Computed values

PET-OMat-S (machine-learned potential) predicts that Cu4AgAl5 (P4/mmm) (on the lattice of Cu4NiAl5) has an elastic constant C44 of 59.97 GPa and a VRH Poisson's ratio of 0.423.
r2SCAN gives BiInSe2 (R3m) an RMS displacement per Cartesian direction of Se atoms at 0 K of 4.9 pm, an RMS displacement per Cartesian direction of Se atoms at room temperature of 13.1 pm, an RMS displacement per Cartesian direction of In atoms at 0 K of 5.4 pm, an RMS displacement per Cartesian direction of In atoms at room temperature of 17.0 pm, an RMS displacement per Cartesian direction of Bi atoms at 0 K of 3.9 pm and an RMS displacement per Cartesian direction of Bi atoms at room temperature of 12.8 pm.
r2SCAN+U gives the (11-20) surface plane of La3Mn2Sb3O14 (R-3m) (a half-occupied layer of La2Sb2 termination above 2 O, from the bulk band edges) a valence band maximum below the vacuum level of 3.71 eV.
r2SCAN gives Cd4BeS5 (I-4) a Pugh ratio (K/G) of 2.86, a longitudinal elastic wave velocity (v_l) of 4.63 km/s, a transverse wave speed c_T of 2.26 km/s, an average sound velocity of 2.54 km/s, a Debye temperature T_D of 267 K and a κ_L,min of 0.64 W m-1 K-1.
r2SCAN+rVV10 with HSE06 band edges gives GeSb2Te4 (0001) [R-3m] covered by Cu2SiS3 (010) [Cc] a valence band offset of Cu2SiS3 with respect to GeSb2Te4 of -0.761 eV and a conduction band offset of Cu2SiS3 with respect to GeSb2Te4 of 1.52 eV.
PBEsol gives AlNbO4 (P2/c) ((100) plane strained biaxially by +1%) (remark: without LO-TO splitting) a highest-frequency Γ mode without LO–TO splitting of 824 cm-1.
r2SCAN+rVV10 predicts that Rb2US2Br2 (I4/mmm) has a hull distance of 72 meV atom⁻¹, a cohesive energy per atom of 4.23 eV per atom and a ρ of 4.38 g/cm³.
r2SCAN gives Tm2CuB4O10 (P2_1/c) a phonon cut-off frequency ν_max of 1292 cm-1, a highest Γ-point LO phonon wavenumber of 1276 cm-1, an average phonon wavenumber of 552 cm-1, a Θ_D from the first moment of the phonon DOS of 1059 K, a widest gap in the phonon density of states of 0 cm-1 and a zero-point vibrational energy (ZPVE) of 102.7 meV atom⁻¹.
r2SCAN predicts that the (230) surface plane of Li3TaO4 (Pmn2_1) (LiO (out of Li3TaO4) termination above Li2TaO3 (out of Li3TaO4) and Li3TaO4) has a γ_surf of 0.57 J m-2.
HSE06 gives V_{Te} in defect chalcopyrite CdAl2Te4 a (0/2+) defect level above the top of the valence band of 0.84 eV, a (0/2+) defect level below the bottom of the conduction band of 1.74 eV, a (−/0) defect level above the top of the valence band of 1.68 eV, a (−/0) defect level below the bottom of the conduction band of 0.89 eV, a (2−/−) defect level above the top of the valence band of 1.84 eV and a (2−/−) defect level below the bottom of the conduction band of 0.73 eV.
r2SCAN predicts that BaAgScSe2S (Cmcm) has an energy spacing of the two uppermost valence bands of 0.10 eV.
r2SCAN predicts that BaSr2Ga2Sn2 (Immm) has a ⟨q_Bader⟩(Ba) of 1.21 e, a ⟨q_Bader⟩(Sr) of 1.35 e, a ⟨q_Bader⟩(Ga) of -0.60 e and a ⟨q_Bader⟩(Sn) of -1.35 e.